At the r²SCAN+U level, monoclinic RbTl<sub>2</sub>PuBr<sub>6</sub> (space group P2<sub>1</sub>/c) shows an energy above the ground-state hull of 24 meV/atom and a density ρ of 5.25 g/cc.

According to r²SCAN, Y4Cu3Ag (space group Pmmm) has a bulk modulus K of 74 GPa.

At the r²SCAN+rVV10 level, tetragonal RaSiAs<sub>2</sub> (space group I-42d) shows a nearest-neighbour Si–As distance of 2.37 Å and a nearest-neighbour Ra–As distance of 3.39 Å.

At the r²SCAN+rVV10 level, C34H18O20Sr5 (space group P-1) shows a formation energy of -0.89 eV/atom.

At the r²SCAN level, tetragonal Fe<sub>5</sub>Co (space group P4/mmm) shows an elastic stiffness constant C<sub>11</sub> of 254 GPa, an elastic stiffness constant C<sub>12</sub> of 163 GPa, an elastic stiffness constant C<sub>13</sub> of 149 GPa, an elastic stiffness constant C<sub>33</sub> of 240 GPa, an elastic stiffness constant C<sub>44</sub> of 118 GPa and an elastic stiffness constant C<sub>66</sub> of 120 GPa.

According to r²SCAN+rVV10, rhombohedral KGdS<sub>2</sub> (space group R-3m) (at T = 600 K) has a phonon frequency below which 50% of the heat is carried of 64 1/cm and a phonon frequency below which 90% of the heat is carried of 123 1/cm.

At the r²SCAN level, tetragonal Ti<sub>4</sub>RuAg (space group P4/mmm) shows a volume of 16.2 Å^3/atom.

At the r²SCAN+rVV10 level, Ca(111) on V2C(111) (ζ-Fe2N structure) shows an interfacial cleavage energy of 2.13 J m⁻², an adhesion work (no more than twice the surface energy of the metal) of 1.12 J m⁻², a Young contact angle θ<sub>Y</sub> of 0 degrees and an interface distance d<sub>int</sub> of 1.66 Å.

According to r²SCAN+rVV10 and r²SCAN, orthorhombic BaSr<sub>2</sub>As<sub>4</sub> (space group Fdd2) has an elastic stiffness constant C<sub>11</sub> of 64.3 GPa, an elastic stiffness constant C<sub>12</sub> of 28.5 GPa, an elastic stiffness constant C<sub>13</sub> of 19.1 GPa, an elastic stiffness constant C<sub>22</sub> of 82.0 GPa, an elastic stiffness constant C<sub>23</sub> of 23.5 GPa and an elastic stiffness constant C<sub>33</sub> of 73.9 GPa.

At the r²SCAN level, the (010) surface of Dy5S7 (space group C2/m) (ending in Dy5S7 over Dy5S7) shows a WF of 3.45 eV.

According to HSE06 + spin-orbit coupling, conduction electrons in monoclinic Mg(BF<sub>4</sub>)F (space group C2/c) has a Seebeck coefficient α for a doping density of 1e+18/cm³ at room temperature of -430 μV K⁻¹, a Seebeck coefficient α for a doping density of 1e+19/cm³ at room temperature of -237 μV K⁻¹ and a Seebeck coefficient α for a doping density of 1e+20/cm³ at room temperature of -82 μV K⁻¹.

According to GGA-PBEsol, tetragonal Sc<sub>2</sub>S (space group P4/nmm) has a formation energy of -1.32 eV/atom.

According to r²SCAN, ScMgGa2 (space group Cmcm) has a N(E<sub>F</sub>) of 0.41 per eV per atom.

According to r²SCAN+rVV10, hexagonal Hg<sub>3</sub>AsSe<sub>4</sub>Br (space group P6<sub>3</sub>mc) has an elastic stiffness constant C<sub>11</sub> of 72.7 GPa, an elastic stiffness constant C<sub>12</sub> of 31.5 GPa, an elastic stiffness constant C<sub>13</sub> of 20.4 GPa, an elastic stiffness constant C<sub>33</sub> of 28.0 GPa and an elastic stiffness constant C<sub>44</sub> of 12.3 GPa.

At the r²SCAN+rVV10 level, monoclinic Ag<sub>3</sub>Bi<sub>8</sub>S<sub>13</sub> (space group C2/m) shows a N(E<sub>F</sub>) of 0.14 per eV per atom.

According to optPBE-vdW, cubic BaFeO<sub>3</sub> (space group Pm-3m) (+2.4% [111] uniaxial strain) has an electronic DOS in a window of about ±0.2 eV centered on the Fermi energy of 0.252 states/eV per atom, a spin polarisation in the vicinity of the Fermi level of -19.61 %, a largest on-site spin moment of 2.872 Bohr magnetons, a strain energy of 5.519 meV/atom and a uniaxial stress (tension positive) of 5.969 GPa.

According to SevenNet-l3i5 (machine-learned potential), trigonal InAl<sub>5</sub>As<sub>3</sub>P<sub>3</sub> (space group P3m1) has an elastic stiffness c44 of 26.28 GPa, a ν (Hill average) of 0.297, a Vickers hardness (empirical model) of 4.797 GPa, a longitudinal sound speed in the polycrystalline material of 5.667 km s⁻¹, a polycrystalline transverse sound velocity of 3.046 km s⁻¹ and a Debye characteristic temperature from elastic data of 356.4 K.

At the r²SCAN+rVV10 level, K3NpPu3S8 (space group R-3m) shows an energy above the ground-state hull of 8 meV/atom, an E<sub>coh</sub> of 4.84 eV/atom, a density ρ of 5.25 g/cc and a SOC-corrected formation energy of -1.919 eV/atom.

According to HSE, rhombohedral Sr<sub>6</sub>Bi<sub>2</sub>Ga<sub>12</sub>O<sub>27</sub> (space group R3) has a computed E<sub>g</sub> of 4.45 eV.

At the r²SCAN level, monoclinic AuSc<sub>4</sub>Se<sub>3</sub> (space group P2/c) shows a (ρλ)_max (worst transport axis) of 40.5 ×10⁻¹⁶ Ω m².

At the r²SCAN+rVV10 level, a MnGa(110) (P4/mmm)/CdSe(11-20) (P6<sub>3</sub>mc) junction shows a minimum distance across the interface d<sub>min</sub> of 2.59 Å and an interface dipole Δ of 0.32 eV.

At the r²SCAN + spin-orbit coupling level, holes in MgHgS2 (space group P-4m2) shows a Seebeck coefficient α for a doping density of 1e+18/cm³ at room temperature of 582 μV K⁻¹, a Seebeck coefficient α for a doping density of 1e+19/cm³ at room temperature of 384 μV K⁻¹, a Seebeck coefficient α for a doping density of 1e+20/cm³ at room temperature of 199 μV K⁻¹ and a Seebeck coefficient α for a doping density of 1e+21/cm³ at room temperature of 78 μV K⁻¹.

At the r²SCAN level, the (10-10) surface of NiPdP (space group P-62m) (no spin) shows a WF of 4.88 eV.

According to r²SCAN, monoclinic Ca<sub>4</sub>Hf<sub>4</sub>O<sub>11</sub> (space group Pm) (at T = 600 K) has a Λ<sub>median</sub> of heat-carrying phonons of 16 nm, a median v<sub>g</sub> (heat carriers) of 3.0 km s⁻¹ and a median heat-carrier lifetime of 4.1 ps.

At the r²SCAN level, cubic Ta<sub>4</sub>Cu<sub>2</sub>N (space group Fd-3m) shows a free-carrier plasma frequency of 2.57 eV, a Fermi-surface rms average of v<sub>F</sub> of 2.71 ×10⁵ m/s and an interconnect figure of merit ρλ of 20.9 ×10⁻¹⁶ Ω m².

At the r²SCAN level, tetragonal CaY<sub>4</sub>In<sub>5</sub> (space group P4/mmm) shows a (ρλ)_max (worst transport axis) of 37.7 ×10⁻¹⁶ Ω m².

According to r²SCAN+rVV10, CsSBr2 (space group C2) has an electron effective mass m* of 9.00 m₀.

At the r²SCAN level, tetragonal Sr<sub>2</sub>PtAgN (space group P4/mmm) shows an unscreened plasma energy of the conduction electrons of 4.00 eV, a minimum unscreened plasma energy over polarizations of 3.23 eV, a lowest volume plasmon energy E<sub>p</sub> of 11.67 eV, a −ε′/ε″ (633 nm) of 0.15 and a solar absorptance α<sub>s</sub> (opaque) of 50 %.

At the r²SCAN level, NaYS2 (space group R-3m) (at 600 K) shows a median phonon group velocity (heat-carrying modes, κ<sub>max</sub> direction) of 2.1 km s⁻¹ and a τ<sub>median</sub> of heat carriers along the axis of largest κ of 2.7 ps.

At the r²SCAN level, tetragonal SrGeN (space group P4/nmm) shows a germanium 4s occupation number per atom of 1.5, an E<sub>F</sub>-referenced center of mass of the occupied Ge 4s partial DOS of -8.21 eV, a germanium 4p occupation number per atom of 2.3, an E<sub>F</sub>-referenced center of mass of the occupied Ge 4p partial DOS of -3.67 eV, a nitrogen 2p occupation number per atom of 4.5 and an E<sub>F</sub>-referenced center of mass of the occupied N 2p partial DOS of -3.11 eV.

According to r²SCAN+rVV10 with HSE06 band edges, a Cu antisite on the Si site in hexagonal La<sub>3</sub>CuSiSe<sub>7</sub> (space group P6<sub>3</sub>) (remark: further charges may be stable) has a luminescence band width at room temperature for capture of an electron by the defect with charge -2 of 0.28 eV.

At the r²SCAN level, cubic Cs<sub>2</sub>KMgF<sub>6</sub> (space group Fm-3m) shows a magnetic moment per atom of 0.00 μ_B/atom.